Computed values

(110)-oriented AuNb8 surface (I4/mmm), 13.7 Å film by r²SCAN => density of states within about 0.2 eV of the Fermi level 1.092 states/eV per atom